DFT-r2SCAN gives Nb2Ru5Ir (space group #55) a calculated energy band gap of 0.0 eV.

HSE06+D3 gives ordered Cd0.6Zn0.4Te0.2Se0.8 (space group #44) a calculated energy band gap of 1.3 eV.

DFT-HSE06 gives MnIn2F8 (space group #12) a calculated energy band gap of 3.2 eV.

DFT-HSE06 gives RaPa(PO4)2 (space group #15) a calculated energy band gap of 3.4 eV.

In the lab, HfNi2Sn (Fm-3m) shows a band gap of 0 eV (Heusler, a metal, no gap). HISS gives full-Heusler HfNi2Sn (space group Fm-3m) a calculated energy band gap of 0.0 eV.

DFT-HSE06 predicts that ordered Sc0.5In0.5N (space group #166) (at 15 GPa) has a calculated energy band gap of 3.1 eV.

DFT-HSE06 predicts that Ba2MnNpS5 (space group #36) has a calculated energy band gap of 2.2 eV.

GW (G₀W₀@r2SCAN) gives ilmenite-type MnTiO3 a calculated energy band gap of 3.3 eV.

DFT-r2SCAN predicts that YAl3B2N6 (space group #156) (at 10 GPa) has a calculated energy band gap of 1.9 eV.

DFT-HSE06 predicts that a random alloy of CaMo0.25V0.75O3 (space group #62) has a calculated energy band gap of 0.7 eV.

DFT-HSE06 gives Mn2TiO6 (space group #12) a calculated energy band gap of 3.4 eV.

DFT-HSE06 gives C14H12F2MgO6 (space group #14) a calculated energy band gap of 4.8 eV.